Computed values

| Crystal | Space group | Method | Result | experimental value |
|---|---|---|---|---|
| C8H12MnN2O4S | Pmc2_1 | r2SCAN+rVV10 | energy above the convex hull 146 meV/atom; cohesive energy per atom 4.66 eV atom⁻¹; volumetric mass density 1.85 g/cm^3 | - |
| La2MoO6 | I41/acd | DFT (r2SCAN) | energy above the convex hull 0.0 meV/atom; cohesive energy per atom 6.57 eV atom⁻¹; volumetric mass density 5.78 g/cm^3 | - |
| Tc(HF2)F4 | P-1 | r2SCAN+rVV10 | energy above the convex hull 0.0 meV/atom; cohesive energy per atom 3.91 eV atom⁻¹; volumetric mass density 3.75 g/cm^3 | - |
| C7H16AgN3O4 | P-1 | r2SCAN+rVV10 | energy above the convex hull 281 meV/atom; cohesive energy per atom 4.15 eV atom⁻¹; volumetric mass density 2.11 g/cm^3 | - |
| Fr2CrVS4 | Fddd | r2SCAN+rVV10 | energy above the convex hull 67 meV/atom; volumetric mass density 4.56 g/cm^3; E_form (SOC) -1.222 eV atom⁻¹ | - |
| C8H6Cl2HgN4 | P2/c | r2SCAN+rVV10 | energy above the convex hull 270 meV/atom; cohesive energy per atom 4.75 eV atom⁻¹; volumetric mass density 2.93 g/cm^3; E_form (SOC) -0.072 eV atom⁻¹ | - |
| K2LaInI6 | R3 | r2SCAN+rVV10 | energy above the convex hull 74 meV/atom; cohesive energy per atom 3.18 eV atom⁻¹; volumetric mass density 3.84 g/cm^3; E_form (SOC) -1.418 eV atom⁻¹ | - |
| SrUTaO6 | P-31c | r2SCAN+U | energy above the convex hull 48 meV/atom; volumetric mass density 7.15 g/cm^3 | - |
| Li2Sc2Pd2PbSn | P-4m2 | DFT (r2SCAN) | energy above the convex hull 0.0 meV/atom; cohesive energy per atom 3.94 eV atom⁻¹; volumetric mass density 7.62 g/cm^3; E_form (SOC) -0.748 eV atom⁻¹ | - |
| Mg7Si2O8(OH)6 | P6_3 | DFT (r2SCAN) | energy above the convex hull 0.0 meV/atom; cohesive energy per atom 5.05 eV atom⁻¹; volumetric mass density 2.98 g/cm^3 | density 2.96 g/cm³ (Phase A, calculated from crystal structure) |
| C10H22N4S2 | P2_1/c | r2SCAN+rVV10 | energy above the convex hull 170 meV/atom; cohesive energy per atom 4.15 eV atom⁻¹; volumetric mass density 1.23 g/cm^3 | - |
| Li4AlNbO6 | C2 | DFT (r2SCAN) | energy above the convex hull 33 meV/atom; cohesive energy per atom 5.49 eV atom⁻¹; volumetric mass density 3.82 g/cm^3 | - |